Calculated properties

1. tetragonal Sc2AlSi2 (P4/mbm): r2SCAN meta-GGA Fermi velocity vF 4.81 10⁵ m/s
2. HfMoSi (P-62m): r2SCAN meta-GGA Fermi velocity vF 2.32 10⁵ m/s
3. Y3Ru (Pnma): r2SCAN meta-GGA Fermi velocity vF 2.34 10⁵ m/s
4. L12 Ni3Sn (Pm-3m): r2SCAN meta-GGA Fermi velocity vF 1.55 10⁵ m/s